TaNbSe5 (space group I4mm); MACE-MPA-0 (machine-learned potential); cell volume V (14 atoms) 567.0 Å³; volume per atom 40.50 Å³
Ra$_2$MgSeO$_6$ (space group Fm-3m); HSE06; unit cell volume 530.8 Å³; number of atoms in the cell 40